Calculated properties

rhombohedral YCaPS (space group R3m) was studied in PET-OMAD-S (machine-learned potential), where its cell volume (hexagonal axes) equals 269.5 Å³ and its number of atoms in the cell equals 12. Within DFT (r2SCAN), cubic BiNa2K (space group Fm-3m) is found to have a volume of the conventional unit cell (Z = 4) of 486.4 Å³ and a volume per atom of 30.40 Å³. orthorhombic CdCu2GeS4 (space group Aem2) was studied in hybrid DFT (HSE06), where its conventional cell volume equals 646.5 Å³ and its number of formula units Z equals 4. trigonal Y2NH2 (space group P-3m1) was studied in DFT-PBEsol, where its cell volume equals 61.95 Å³ and its number of atoms in the cell equals 5. hexagonal CuTlSe (space group P63/mmc) was studied in WC, where its cell volume V (6 atoms) equals 139.8 Å³. Within DFT (r2SCAN), tetragonal GaPdZr4 (space group P4/mcc) is found to have a cell volume of 243.7 Å³, a number of formula units Z of 2 and a volume per atom of 20.31 Å³. Within DFT-PBEsol, Zr4HfCrN6 (space group C2/m) is found to have a volume of the unit cell of 300.5 Å³, a number of formula units Z of 2 and a volume per atom of 12.52 Å³. Within DFT-PBE, monoclinic CrCsP2Se7 (space group C2) is found to have a unit cell volume of 699.9 Å³, a number of atoms in the cell of 22 and a volume per atom of 31.82 Å³. trigonal MoWNbS6 (space group P3m1) was studied in rVV10, where its cell volume equals 169.9 Å³ and its number of atoms in the cell equals 9. Within DFT (r2SCAN), rhombohedral SnInCo3Hf2 (space group R3m) is found to have a conventional cell volume (hexagonal axes, 21 atoms) of 350.1 Å³. Within hybrid DFT (HSE06), Zr2Ru3IrSi2Ge (space group Amm2) is found to have a unit-cell volume (Z = 2) of 270.9 Å³ and a volume per atom of 15.05 Å³. Ag3Br2I (space group I4/mmm) was studied in MACE-MPA-0 (machine-learned potential), where its unit cell volume (Z = 2) equals 318.6 Å³. orthorhombic CrHgO4 (space group Pmn21) was studied in r2SCAN+rVV10, where its unit cell volume equals 167.9 Å³ and its number of formula units Z equals 2. tetragonal Bi2CaSrBa2 (space group P-4m2) was studied in vdW-DF2, where its cell volume equals 263.3 Å³ and its number of formula units Z equals 1. Within DFT (r2SCAN), orthorhombic Ge2SnC2 (space group Ima2) is found to have a unit cell volume (20 atoms) of 329.1 Å³. tetragonal Ni3Pt3Fe2 (space group P4mm) was studied in PET-OMat-S (machine-learned potential), where its unit cell volume equals 104.3 Å³ and its number of formula units Z equals 1.